DFT results

Q: What does HSE06 give for Tl3UGe2Te6 in C2/m, monoclinic?
A: The computed direct gap Eg^dir is 0.79 eV.